DFT results

## Mn<sub>2</sub>O<sub>3</sub>Br (Pnma)
r²SCAN+U results
Néel temperature: 151 K
mean-field critical temperature: 285 K
Weiss temperature: 134 K
magnon energy bandwidth: 71 meV
maximum magnon velocity: 6.7 km/s
slowest spin-wave velocity v<sub>sw</sub>: 2.9 km/s